| Formula | Space group | Method | Magnetic moment [μB per atom] |
|---|---|---|---|
| ScCuF<sub>6</sub> | R-3m | PBEsol+SOC | 0.25 |
| LiAgFeNbO<sub>5</sub> | Pca2<sub>1</sub> | r²SCAN | 0.00 |
| MnSn<sub>4</sub> | I4/mmm | r²SCAN | 0.72 |
| AuHf<sub>2</sub>Ti<sub>9</sub>O<sub>24</sub> | P2 | HSE06 | 0.00 |
| SrVO3F | P21/m | r²SCAN | 0.00 |
| Rh<sub>2</sub>FeIn | Fm-3m | r²SCAN | 1.13 |
| Mg<sub>3</sub>V<sub>2</sub>O<sub>8</sub> (magnesium orthovanadate) | Cmce | r²SCAN | 0.00 |
| BaWC<sub>2</sub> | Pbca | r²SCAN+rVV10 | 0.00 |
| PbV<sub>6</sub>O<sub>11</sub> | C2/m | r²SCAN+U | 0.56 |
| MnFePt<sub>6</sub> | P4/mmm | r²SCAN | 1.19 |
| NpMn<sub>2</sub>Si<sub>2</sub> | I4/mmm | r²SCAN | 0.00 |
| MnCu4Au | Cmmm | r²SCAN | 0.00 |